Simulation summary

Formula	Space group	System	Functional	Remark	Result
Np1 O8 Pb2 Sr1	Cmmm	-	HSE06	-	calculated Eg (direct) 2.14 eV
Ac2 Cu1 O4	I4/mmm	-	r2SCAN shifted to the HSE06 gap	-	threshold energy for direct absorption of 1 per micrometer 3.34 eV; calculated absorption edge offset above Eg 0.16 eV; threshold energy for direct absorption of 10 per micrometer 3.48 eV; direct absorption coefficient at 589 nm 0.00 per μm; ideal PCE at 0.5 μm absorber thickness (direct transitions only) 1.9 %
Ag5 F12 Pd2	P-1	-	r2SCAN shifted to the HSE06 gap	-	calculated absorption edge offset above Eg 0.04 eV; threshold energy for direct absorption of 10 per micrometer 1.90 eV; direct absorption coefficient at 589 nm 24 per μm; ideal PCE at 0.5 μm absorber thickness (direct transitions only) 25.6 %
As6 Ga4 In3 Sb1	Cm	-	r²SCAN	-	formation energy from the elements -0.37 eV atom⁻¹
La2 N2 Se1	C2/c	-	r²SCAN	-	mean Bader charge on lanthanum atoms 1.81 e; mean Bader charge on nitrogen atoms -1.14 e; mean Bader charge on selenium atoms -1.34 e
Al1 O4 W1	C2/m	-1% biaxial strain parallel to (010)	PET-OMat-S+D3(BJ) (machine-learned potential)	doubtful	min. optical phonon freq. at Γ (imag. as negative) 146.5 1/cm
Al3 Co4 Si1	Im-3m	-	PBEsol	-	V/N 11.0 Å³/atom
Ag(110) (Fm-3m)/AlGaAs2(100) (P-4m2) [zincblende (110)], fit 4	-	-	r2SCAN+rVV10	-	shortest film–substrate distance 2.53 Å; potential step due to the interface dipole -0.461 eV